Computed values

Task: estimate the DFT (r2SCAN) result for ScPt9Sb2 [P4/mmm].
Answer: lightness (L*) 81, color coordinate a* -3, colour coordinate b* -1 and chroma in the CIE L*a*b* colour space 3

Q: What does DFT (r2SCAN) give for Al$_2$PdRu [P4/mmm]?
A: The lightness (L*) is 75, the color coordinate a* is 1, the colour coordinate b* is 9 and the chroma in the CIE L*a*b* colour space is 9.

Task: estimate the r2SCAN+rVV10 result for Ba$_2$OSiSr [P4/mmm].
Answer: lightness (L*) 67, color coordinate a* -1, colour coordinate b* 0.00 and chroma in the CIE L*a*b* colour space 1

Task: estimate the DFT (r2SCAN) result for TiV$_4$W$_3$ [P4/mmm].
Answer: lightness (L*) 78, color coordinate a* 1, colour coordinate b* 0.00 and chroma in the CIE L*a*b* colour space 1

Task: estimate the DFT (r2SCAN) result for NbPdAuZn [P4mm].
Answer: lightness (L*) 80, color coordinate a* 0.00, colour coordinate b* 14 and chroma in the CIE L*a*b* colour space 14

Q: What does DFT (r2SCAN) give for ordered Mg$_2$Ga$_{0.5}$Al$_{0.5}$ [Amm2]?
A: The lightness (L*) is 94, the color coordinate a* is 0.00, the colour coordinate b* is 0.00 and the chroma in the CIE L*a*b* colour space is 1.

Task: estimate the DFT (r2SCAN) result for CaGa$_2$IrRh [I-4m2].
Answer: lightness (L*) 77, color coordinate a* 1, colour coordinate b* 2 and chroma in the CIE L*a*b* colour space 2

Task: estimate the DFT (r2SCAN) result for CoIrMg [Imma].
Answer: lightness (L*) 83, color coordinate a* -1, colour coordinate b* 1 and chroma in the CIE L*a*b* colour space 2

Task: estimate the DFT (r2SCAN) result for Hf$_2$In$_4$Y [I4/mmm].
Answer: lightness (L*) 76, color coordinate a* -2, colour coordinate b* 0.00 and chroma in the CIE L*a*b* colour space 2

Task: estimate the r2SCAN+rVV10 result for SnGe2Te3 [Immm].
Answer: lightness (L*) 90, color coordinate a* 1, colour coordinate b* -3 and chroma in the CIE L*a*b* colour space 3

Q: What does DFT (r2SCAN) give for Fe$_3$Sb [Fm-3m]?
A: The lightness (L*) is 78, the color coordinate a* is 10, the colour coordinate b* is 3 and the chroma in the CIE L*a*b* colour space is 10.

Task: estimate the DFT (r2SCAN) result for Ca$_8$RhZn$_2$ [C2/m].
Answer: lightness (L*) 80, color coordinate a* 0.00, colour coordinate b* 4 and chroma in the CIE L*a*b* colour space 4

Task: estimate the DFT (r2SCAN) result for La3Rh2Au2Ge4 [Immm].
Answer: lightness (L*) 73, color coordinate a* 1, colour coordinate b* 0.00 and chroma in the CIE L*a*b* colour space 1

Task: estimate the DFT (r2SCAN) result for Cu$_5$MgZn$_7$ [Imm2].
Answer: lightness (L*) 91, color coordinate a* -1, colour coordinate b* 4 and chroma in the CIE L*a*b* colour space 4

Q: What does DFT (r2SCAN) give for FeRh$_2$Ru [I4/mmm]?
A: The lightness (L*) is 90, the color coordinate a* is 0.00, the colour coordinate b* is 2 and the chroma in the CIE L*a*b* colour space is 2.

Q: What does DFT (r2SCAN) give for Al$_4$ScY [F-43m]?
A: The lightness (L*) is 84, the color coordinate a* is -1, the colour coordinate b* is 7 and the chroma in the CIE L*a*b* colour space is 8.

Task: estimate the DFT (r2SCAN) result for La12ZnSi5 [Immm].
Answer: lightness (L*) 80, color coordinate a* -2, colour coordinate b* 5 and chroma in the CIE L*a*b* colour space 5

Task: estimate the DFT (r2SCAN) result for TiWP2 [Imm2].
Answer: lightness (L*) 77, color coordinate a* -1, colour coordinate b* 4 and chroma in the CIE L*a*b* colour space 4

Q: What does DFT (r2SCAN) give for BiPt2O4 [I41/a]?
A: The lightness (L*) is 51, the color coordinate a* is 2, the colour coordinate b* is -4 and the chroma in the CIE L*a*b* colour space is 4.

Task: estimate the DFT (r2SCAN) result for Cu$_8$S$_8$Sn [P-4m2].
Answer: lightness (L*) 44, color coordinate a* -7, colour coordinate b* -7 and chroma in the CIE L*a*b* colour space 10

Q: What does DFT (r2SCAN) give for CoMoNb$_2$ [P4/mmm]?
A: The lightness (L*) is 84, the color coordinate a* is 0.00, the colour coordinate b* is 3 and the chroma in the CIE L*a*b* colour space is 3.

Task: estimate the DFT (r2SCAN) result for Mg3Cu4Ge2 [P-62m].
Answer: lightness (L*) 84, color coordinate a* -3, colour coordinate b* 11 and chroma in the CIE L*a*b* colour space 11

Task: estimate the DFT (r2SCAN) result for Hf3Zr3IrBi2 [P-62m].
Answer: lightness (L*) 78, color coordinate a* -1, colour coordinate b* 6 and chroma in the CIE L*a*b* colour space 6

Q: What does DFT (r2SCAN) give for copper(I) antimonide [P6$_3$/mmc]?
A: The lightness (L*) is 86, the color coordinate a* is 0.00, the colour coordinate b* is 9 and the chroma in the CIE L*a*b* colour space is 9.